Simulation summary

Crystal	Symmetry	Theory	Unit-cell volume [Å³]	Number of atoms in the cell
AlIrNbTe₅	Pnma, no. 62	r2SCAN+rVV10	861.1	32
2H-CuAlO2	P63/mmc	WC	80.21	8